r²SCAN run on Zr4In2CN [P-3m1, No. 164] finished: ħω_p = 3.35 eV, √⟨v_F²⟩ = 4.76 ×10⁵ m/s, resistivity–mean free path product (ρλ) = 22.6 ×10⁻¹⁶ Ω m², lowest Drude plasma frequency = 2.30 eV, maximum Drude plasma frequency = 3.77 eV, ρ_0λ along the best axis = 17.8 ×10⁻¹⁶ Ω m²
r²SCAN run on platinum indium germanide (PtInGe) [C2/m, No. 12] finished: ħω_p = 5.53 eV, √⟨v_F²⟩ = 8.32 ×10⁵ m/s, resistivity–mean free path product (ρλ) = 14.4 ×10⁻¹⁶ Ω m², lowest Drude plasma frequency = 4.50 eV, maximum Drude plasma frequency = 6.52 eV, ρ_0λ along the best axis = 11.2 ×10⁻¹⁶ Ω m²
r²SCAN run on intermetallic La3Mg3Al8 [Immm, No. 71] finished: ħω_p = 2.83 eV, √⟨v_F²⟩ = 4.08 ×10⁵ m/s, resistivity–mean free path product (ρλ) = 27.3 ×10⁻¹⁶ Ω m², lowest Drude plasma frequency = 2.11 eV, maximum Drude plasma frequency = 3.26 eV, ρ_0λ along the best axis = 20.3 ×10⁻¹⁶ Ω m²
r²SCAN run on francium rubidium zinc fluoride (Fr2RbZnF6) [Fm-3m, No. 225] finished: ħω_p = 1.03 eV, √⟨v_F²⟩ = 1.05 ×10⁵ m/s, resistivity–mean free path product (ρλ) = 50.1 ×10⁻¹⁶ Ω m², current spin polarisation P = -100 %
r²SCAN run on intermetallic NiCu3 [Imm2, No. 44] finished: ħω_p = 6.19 eV, √⟨v_F²⟩ = 5.81 ×10⁵ m/s, resistivity–mean free path product (ρλ) = 7.64 ×10⁻¹⁶ Ω m², lowest Drude plasma frequency = 6.00 eV, maximum Drude plasma frequency = 6.38 eV, ρ_0λ along the best axis = 6.39 ×10⁻¹⁶ Ω m²
r²SCAN run on Sr2Au3Zn2 [Cmcm] finished: ħω_p = 3.84 eV, √⟨v_F²⟩ = 5.86 ×10⁵ m/s, resistivity–mean free path product (ρλ) = 20.7 ×10⁻¹⁶ Ω m², lowest Drude plasma frequency = 3.78 eV, maximum Drude plasma frequency = 3.93 eV, ρ_0λ along the best axis = 19.7 ×10⁻¹⁶ Ω m²
r²SCAN run on Mn3InSb5 [P6/mmm] finished: ħω_p = 3.67 eV, √⟨v_F²⟩ = 5.34 ×10⁵ m/s, resistivity–mean free path product (ρλ) = 21.2 ×10⁻¹⁶ Ω m², lowest Drude plasma frequency = 1.14 eV, maximum Drude plasma frequency = 4.42 eV, ρ_0λ along the best axis = 14.9 ×10⁻¹⁶ Ω m²
r²SCAN run on Zr5In3 [Fmmm] finished: ħω_p = 1.95 eV, √⟨v_F²⟩ = 2.01 ×10⁵ m/s, resistivity–mean free path product (ρλ) = 28.8 ×10⁻¹⁶ Ω m², lowest Drude plasma frequency = 1.65 eV, maximum Drude plasma frequency = 2.36 eV, ρ_0λ along the best axis = 21.9 ×10⁻¹⁶ Ω m²
r2SCAN+U run on Sr3TiNb2O9 [P-3m1] finished: ħω_p = 3.90 eV, √⟨v_F²⟩ = 5.67 ×10⁵ m/s, resistivity–mean free path product (ρλ) = 18.6 ×10⁻¹⁶ Ω m², lowest Drude plasma frequency = 3.84 eV, maximum Drude plasma frequency = 3.93 eV, ρ_0λ along the best axis = 18.4 ×10⁻¹⁶ Ω m²
r²SCAN run on terbium rhodium boride (TbRh3B2) [P6/mmm, No. 191] finished: ħω_p = 4.96 eV, √⟨v_F²⟩ = 5.88 ×10⁵ m/s, resistivity–mean free path product (ρλ) = 12.4 ×10⁻¹⁶ Ω m², lowest Drude plasma frequency = 3.02 eV, maximum Drude plasma frequency = 7.47 eV, ρ_0λ along the best axis = 5.83 ×10⁻¹⁶ Ω m²
r²SCAN run on cobalt palladium antimonide (Co3PdSb12) [R-3, No. 148] finished: ħω_p = 1.75 eV, √⟨v_F²⟩ = 3.23 ×10⁵ m/s, resistivity–mean free path product (ρλ) = 55.9 ×10⁻¹⁶ Ω m², lowest Drude plasma frequency = 1.70 eV, maximum Drude plasma frequency = 1.78 eV, ρ_0λ along the best axis = 54.0 ×10⁻¹⁶ Ω m²
r²SCAN run on EuSn(PO4)2 [C2/m, No. 12] finished: ħω_p = 0.45 eV, √⟨v_F²⟩ = 1.21 ×10⁵ m/s, resistivity–mean free path product (ρλ) = 539 ×10⁻¹⁶ Ω m², lowest Drude plasma frequency = 0.40 eV, maximum Drude plasma frequency = 0.52 eV, ρ_0λ along the best axis = 422 ×10⁻¹⁶ Ω m²
r²SCAN run on intermetallic SrRhZn11 [C2/m, No. 12] finished: ħω_p = 4.80 eV, √⟨v_F²⟩ = 6.20 ×10⁵ m/s, resistivity–mean free path product (ρλ) = 14.6 ×10⁻¹⁶ Ω m², lowest Drude plasma frequency = 3.66 eV, maximum Drude plasma frequency = 5.54 eV, ρ_0λ along the best axis = 11.9 ×10⁻¹⁶ Ω m²
r²SCAN run on intermetallic Ca3ZnIn2 [Cmmm, No. 65] finished: ħω_p = 5.86 eV, √⟨v_F²⟩ = 8.34 ×10⁵ m/s, resistivity–mean free path product (ρλ) = 12.5 ×10⁻¹⁶ Ω m², lowest Drude plasma frequency = 5.76 eV, maximum Drude plasma frequency = 5.99 eV, ρ_0λ along the best axis = 12.0 ×10⁻¹⁶ Ω m²
r2SCAN+rVV10 run on silver copper aluminum telluride (Ag2CuAlTe4) [I-4, No. 82] finished: ħω_p = 3.13 eV, √⟨v_F²⟩ = 3.65 ×10⁵ m/s, resistivity–mean free path product (ρλ) = 21.0 ×10⁻¹⁶ Ω m², lowest Drude plasma frequency = 3.12 eV, maximum Drude plasma frequency = 3.14 eV, ρ_0λ along the best axis = 20.1 ×10⁻¹⁶ Ω m²
r²SCAN run on intermetallic Sr2Ir3In5 [Cmc21, No. 36] finished: ħω_p = 3.03 eV, √⟨v_F²⟩ = 4.13 ×10⁵ m/s, resistivity–mean free path product (ρλ) = 23.0 ×10⁻¹⁶ Ω m², lowest Drude plasma frequency = 1.70 eV, maximum Drude plasma frequency = 4.07 eV, ρ_0λ along the best axis = 12.8 ×10⁻¹⁶ Ω m²
r²SCAN run on calcium platinum germanide (CaPtGe) [P21/c, No. 14] finished: ħω_p = 2.69 eV, √⟨v_F²⟩ = 5.30 ×10⁵ m/s, resistivity–mean free path product (ρλ) = 37.7 ×10⁻¹⁶ Ω m², lowest Drude plasma frequency = 2.09 eV, maximum Drude plasma frequency = 3.12 eV, ρ_0λ along the best axis = 30.6 ×10⁻¹⁶ Ω m²
r²SCAN run on intermetallic TiRuPt [Cm, No. 8] finished: ħω_p = 4.08 eV, √⟨v_F²⟩ = 4.04 ×10⁵ m/s, resistivity–mean free path product (ρλ) = 12.8 ×10⁻¹⁶ Ω m², lowest Drude plasma frequency = 3.10 eV, maximum Drude plasma frequency = 4.67 eV, ρ_0λ along the best axis = 9.95 ×10⁻¹⁶ Ω m²
r²SCAN run on YMgGa4 [P-6m2] finished: ħω_p = 4.83 eV, √⟨v_F²⟩ = 8.25 ×10⁵ m/s, resistivity–mean free path product (ρλ) = 18.4 ×10⁻¹⁶ Ω m², lowest Drude plasma frequency = 2.54 eV, maximum Drude plasma frequency = 5.64 eV, ρ_0λ along the best axis = 13.7 ×10⁻¹⁶ Ω m²
r²SCAN run on intermetallic Nb2Mo8Mn [C2/m, No. 12] finished: ħω_p = 4.22 eV, √⟨v_F²⟩ = 4.03 ×10⁵ m/s, resistivity–mean free path product (ρλ) = 12.4 ×10⁻¹⁶ Ω m², lowest Drude plasma frequency = 3.76 eV, maximum Drude plasma frequency = 4.91 eV, ρ_0λ along the best axis = 9.48 ×10⁻¹⁶ Ω m²
r²SCAN run on strontium calcium palladium antimonide (Sr2CaPd4Sb3) [P-4m2, No. 115] finished: ħω_p = 3.34 eV, √⟨v_F²⟩ = 4.82 ×10⁵ m/s, resistivity–mean free path product (ρλ) = 22.0 ×10⁻¹⁶ Ω m², lowest Drude plasma frequency = 2.93 eV, maximum Drude plasma frequency = 3.53 eV, ρ_0λ along the best axis = 18.4 ×10⁻¹⁶ Ω m²
r2SCAN+rVV10 run on intermetallic In3Sn2Bi2 [Immm, No. 71] finished: ħω_p = 7.52 eV, √⟨v_F²⟩ = 11.1 ×10⁵ m/s, resistivity–mean free path product (ρλ) = 10.4 ×10⁻¹⁶ Ω m², lowest Drude plasma frequency = 6.94 eV, maximum Drude plasma frequency = 7.86 eV, ρ_0λ along the best axis = 9.40 ×10⁻¹⁶ Ω m²
r²SCAN run on CaAg3In3 [Pmmn] finished: ħω_p = 4.73 eV, √⟨v_F²⟩ = 8.36 ×10⁵ m/s, resistivity–mean free path product (ρλ) = 19.4 ×10⁻¹⁶ Ω m², lowest Drude plasma frequency = 4.13 eV, maximum Drude plasma frequency = 5.55 eV, ρ_0λ along the best axis = 14.0 ×10⁻¹⁶ Ω m²
r²SCAN run on Mg3Rh3Sb [R-3m] finished: ħω_p = 3.23 eV, √⟨v_F²⟩ = 3.71 ×10⁵ m/s, resistivity–mean free path product (ρλ) = 19.9 ×10⁻¹⁶ Ω m², lowest Drude plasma frequency = 3.22 eV, maximum Drude plasma frequency = 3.23 eV, ρ_0λ along the best axis = 18.1 ×10⁻¹⁶ Ω m²
r²SCAN run on intermetallic CaLa2Zn [P4/mmm, No. 123] finished: ħω_p = 2.88 eV, √⟨v_F²⟩ = 3.21 ×10⁵ m/s, resistivity–mean free path product (ρλ) = 20.7 ×10⁻¹⁶ Ω m², lowest Drude plasma frequency = 2.88 eV, maximum Drude plasma frequency = 2.89 eV, ρ_0λ along the best axis = 19.9 ×10⁻¹⁶ Ω m²
r²SCAN run on platinum gallium antimonide (Pt3Ga2Sb) [Cmcm, No. 63] finished: ħω_p = 5.54 eV, √⟨v_F²⟩ = 7.47 ×10⁵ m/s, resistivity–mean free path product (ρλ) = 13.2 ×10⁻¹⁶ Ω m², lowest Drude plasma frequency = 5.05 eV, maximum Drude plasma frequency = 6.09 eV, ρ_0λ along the best axis = 10.9 ×10⁻¹⁶ Ω m²
r²SCAN run on LiAg3Ir2O6 [C2/m] finished: ħω_p = 0.94 eV, √⟨v_F²⟩ = 1.40 ×10⁵ m/s, resistivity–mean free path product (ρλ) = 82.9 ×10⁻¹⁶ Ω m², lowest Drude plasma frequency = 0.81 eV, maximum Drude plasma frequency = 1.10 eV, ρ_0λ along the best axis = 64.9 ×10⁻¹⁶ Ω m²
r²SCAN run on intermetallic Hf3Cu6Ga5 [Immm, No. 71] finished: ħω_p = 3.50 eV, √⟨v_F²⟩ = 4.37 ×10⁵ m/s, resistivity–mean free path product (ρλ) = 19.0 ×10⁻¹⁶ Ω m², lowest Drude plasma frequency = 2.99 eV, maximum Drude plasma frequency = 4.02 eV, ρ_0λ along the best axis = 15.2 ×10⁻¹⁶ Ω m²
r²SCAN run on dysprosium nickel boride (DyNi12B6) [R-3m, No. 166] finished: ħω_p = 3.33 eV, √⟨v_F²⟩ = 3.02 ×10⁵ m/s, resistivity–mean free path product (ρλ) = 13.9 ×10⁻¹⁶ Ω m², lowest Drude plasma frequency = 3.21 eV, maximum Drude plasma frequency = 3.58 eV, ρ_0λ along the best axis = 12.3 ×10⁻¹⁶ Ω m²
r²SCAN run on titanium silver gallium carbide (Ti4AgGaC2) [P63/mmc, No. 194] finished: ħω_p = 3.14 eV, √⟨v_F²⟩ = 3.30 ×10⁵ m/s, resistivity–mean free path product (ρλ) = 18.6 ×10⁻¹⁶ Ω m², lowest Drude plasma frequency = 1.55 eV, maximum Drude plasma frequency = 3.68 eV, ρ_0λ along the best axis = 13.9 ×10⁻¹⁶ Ω m²
r²SCAN run on Ti2Ni2GeSb [I-42d, No. 122] finished: ħω_p = 2.83 eV, √⟨v_F²⟩ = 3.00 ×10⁵ m/s, resistivity–mean free path product (ρλ) = 18.9 ×10⁻¹⁶ Ω m², lowest Drude plasma frequency = 2.67 eV, maximum Drude plasma frequency = 2.91 eV, ρ_0λ along the best axis = 18.0 ×10⁻¹⁶ Ω m²
r²SCAN run on Ba2Pd6AlAs [R-3m] finished: ħω_p = 0.66 eV, √⟨v_F²⟩ = 2.04 ×10⁵ m/s, resistivity–mean free path product (ρλ) = 299 ×10⁻¹⁶ Ω m², lowest Drude plasma frequency = 0.48 eV, maximum Drude plasma frequency = 0.74 eV, ρ_0λ along the best axis = 249 ×10⁻¹⁶ Ω m²